Calculated properties

[r²SCAN] InZr4S8 (R-3m): contrast of the reflectance between polarisations at 555 nm = 10 points